DFT results

Sc2BiSe [R3m]
functional: r2SCAN meta-GGA
V_zz at the Bi nucleus: -7.53 ×10²¹ V/m²
electric field gradient asymmetry η at the bismuth nucleus: 0.00
magnitude of e²qQ/h at the Bi site: 76.9 MHz
Bi NQR frequency ν_NQR (highest line): 12.8 MHz
V_zz at the Se nucleus: -2.62 ×10²¹ V/m²
electric field gradient asymmetry η at the selenium nucleus: 0.00

NaCeAgSe3 [#11]
functional: r²SCAN+rVV10
V_zz at the Na nucleus: 0.36 ×10²¹ V/m²
electric field gradient asymmetry η at the sodium nucleus: 0.18
magnitude of e²qQ/h at the Na site: 0.915 MHz
Na NQR frequency ν_NQR (highest line): 0.460 MHz
V_zz at the Ag nucleus: 2.50 ×10²¹ V/m²
electric field gradient asymmetry η at the silver nucleus: 0.33

TlBiHg2Br4 [#8]
functional: r²SCAN+rVV10
V_zz at the Tl nucleus: -12.4 ×10²¹ V/m²
electric field gradient asymmetry η at the thallium nucleus: 0.36
V_zz at the Bi nucleus: 34.6 ×10²¹ V/m²
electric field gradient asymmetry η at the bismuth nucleus: 0.47
magnitude of e²qQ/h at the Bi site: 353 MHz
Bi NQR frequency ν_NQR (highest line): 57.8 MHz

magnesium cyanamide [#62]
functional: r2SCAN meta-GGA
V_zz at the Mg nucleus: -0.39 ×10²¹ V/m²
electric field gradient asymmetry η at the magnesium nucleus: 0.67
magnitude of e²qQ/h at the Mg site: 1.90 MHz
Mg NQR frequency ν_NQR (highest line): 0.530 MHz
V_zz at the C nucleus: -4.51 ×10²¹ V/m²
electric field gradient asymmetry η at the carbon nucleus: 0.02

Ag2MgInSe4 [#82]
functional: r²SCAN+rVV10
V_zz at the Mg nucleus: 0.03 ×10²¹ V/m²
V_zz at the In nucleus: 0.18 ×10²¹ V/m²
electric field gradient asymmetry η at the indium nucleus: 0.00
magnitude of e²qQ/h at the In site: 3.27 MHz
In NQR frequency ν_NQR (highest line): 0.545 MHz
V_zz at the Se nucleus: 13.1 ×10²¹ V/m²

C7H8FNO2S [#14]
functional: r²SCAN+rVV10
V_zz at the N nucleus: -10.0 ×10²¹ V/m²
electric field gradient asymmetry η at the nitrogen nucleus: 0.33
magnitude of e²qQ/h at the N site: 4.96 MHz
N NQR frequency ν_NQR (highest line): 4.13 MHz
V_zz at the S nucleus: 4.19 ×10²¹ V/m²
electric field gradient asymmetry η at the sulfur nucleus: 0.60

BaAgP [#109]
functional: r²SCAN+rVV10
V_zz at the P nucleus: -5.71 ×10²¹ V/m²
electric field gradient asymmetry η at the phosphorus nucleus: 0.02

SrAgO2 [#123]
functional: r2SCAN meta-GGA
V_zz at the O nucleus: 15.4 ×10²¹ V/m²
electric field gradient asymmetry η at the oxygen nucleus: 0.11
magnitude of e²qQ/h at the O site: 9.52 MHz
O NQR frequency ν_NQR (highest line): 2.85 MHz